First-principles data

Calculations on SiC4 glass (3.013 g/cc) with r²SCAN+rVV10 (remark: a learned potential made the glass) yield a P of 6.6 GPa.